crystal  symmetry  theory  result
Ba2Ag5YSe5S  Cm  GGA-PBEsol  elastic-constant Debye temperature T<sub>D</sub> 209.1 K; m<sub>h</sub>* (harmonic average over directions) 0.507 m_e
TiZnGa  #187  GGA-PBEsol  elastic-constant Debye temperature T<sub>D</sub> 477.1 K